formula & space group & theory & result \\
\hline
K (110) on top of FeSi-structured CoSi (110) & - & r2SCAN+rVV10 & work of separation 1.31 J/m²; work of adhesion (at most twice the metal's surface energy) 0.26 J/m²; contact angle 0 degrees; spacing 1.97 Å \\
NaY2Mg2AsS4 & C2/m & DFT (r2SCAN) & energy of formation -1.81 eV per atom \\